compound, method, remark, result
non-crystalline Si-Al-B-O (cation ratio Si:Al:B = 52:35:13), r2SCAN+rVV10, a learned potential made the glass, isochoric specific heat capacity from harmonic phonons at 500 K 1.01 J/(g K); isochoric specific heat capacity from harmonic phonons at 600 K 1.08 J/(g K)
non-crystalline In-Si-W-O (cation ratio In:Si:W = 52:28:20), r2SCAN+rVV10, a learned potential made the glass, isochoric specific heat capacity from harmonic phonons at 500 K 0.465 J/(g K); isochoric specific heat capacity from harmonic phonons at 600 K 0.484 J/(g K)
"non-crystalline Te-Se-Ge (32 at.% Se and 13 at.% Ge, balance Te)", r2SCAN+rVV10, a learned potential made the glass, isochoric specific heat capacity from harmonic phonons at 500 K 0.235 J/(g K); isochoric specific heat capacity from harmonic phonons at 600 K 0.236 J/(g K)
"non-crystalline As-Te-Se (39 at.% Te and 19 at.% Se, balance As)", r2SCAN+rVV10, a learned potential made the glass, isochoric specific heat capacity from harmonic phonons at 500 K 0.256 J/(g K); isochoric specific heat capacity from harmonic phonons at 600 K 0.257 J/(g K)
"non-crystalline Te-Se-Ge (39 at.% Se and 15 at.% Ge, balance Te)", r2SCAN+rVV10, a learned potential made the glass, isochoric specific heat capacity from harmonic phonons at 100 K 0.189 J/(g K); isochoric specific heat capacity from harmonic phonons at 150 K 0.216 J/(g K); isochoric specific heat capacity from harmonic phonons at 200 K 0.228 J/(g K); isochoric specific heat capacity from harmonic phonons at 250 K 0.235 J/(g K); isochoric specific heat capacity from harmonic phonons at 300 K 0.239 J/(g K); isochoric specific heat capacity from harmonic phonons at 400 K 0.243 J/(g K)
non-crystalline Zr₂₄.₁Y₁₃.₆O₄₉.₉N₁₂.₅, r2SCAN+rVV10, a learned potential made the glass, isochoric specific heat capacity from harmonic phonons at 100 K 0.179 J/(g K); isochoric specific heat capacity from harmonic phonons at 150 K 0.277 J/(g K); isochoric specific heat capacity from harmonic phonons at 200 K 0.351 J/(g K); isochoric specific heat capacity from harmonic phonons at 250 K 0.404 J/(g K); isochoric specific heat capacity from harmonic phonons at 300 K 0.442 J/(g K); isochoric specific heat capacity from harmonic phonons at 400 K 0.489 J/(g K)
amorphous Zn40Sn23Al21In16 oxide, r2SCAN+rVV10, a learned potential made the glass, isochoric specific heat capacity from harmonic phonons at 100 K 0.192 J/(g K); isochoric specific heat capacity from harmonic phonons at 150 K 0.285 J/(g K); isochoric specific heat capacity from harmonic phonons at 200 K 0.358 J/(g K); isochoric specific heat capacity from harmonic phonons at 250 K 0.414 J/(g K); isochoric specific heat capacity from harmonic phonons at 300 K 0.454 J/(g K); isochoric specific heat capacity from harmonic phonons at 400 K 0.506 J/(g K)
"a-Co-Si-P (13 at.% Si and 10 at.% P, balance Co)", r2SCAN, a learned potential made the glass, isochoric specific heat capacity from harmonic phonons at 500 K 0.460 J/(g K); isochoric specific heat capacity from harmonic phonons at 600 K 0.466 J/(g K)
non-crystalline Al-Si-Ti-O (cation ratio Al:Si:Ti = 70:22:8), r2SCAN+rVV10, a learned potential made the glass, isochoric specific heat capacity from harmonic phonons at 500 K 0.982 J/(g K); isochoric specific heat capacity from harmonic phonons at 600 K 1.04 J/(g K)
"a-Fe-Cr-B (25 at.% Cr and 23 at.% B, balance Fe)", r2SCAN, a learned potential made the glass, isochoric specific heat capacity from harmonic phonons at 500 K 0.525 J/(g K); isochoric specific heat capacity from harmonic phonons at 600 K 0.535 J/(g K)
"a-Ni-B-Fe (25 at.% B and 15 at.% Fe, balance Ni)", r2SCAN, a learned potential made the glass, isochoric specific heat capacity from harmonic phonons at 500 K 0.504 J/(g K); isochoric specific heat capacity from harmonic phonons at 600 K 0.513 J/(g K)
non-crystalline Si-Zr-B-O (cation ratio Si:Zr:B = 71:20:9), r2SCAN+rVV10, a learned potential made the glass, isochoric specific heat capacity from harmonic phonons at 500 K 0.832 J/(g K); isochoric specific heat capacity from harmonic phonons at 600 K 0.883 J/(g K)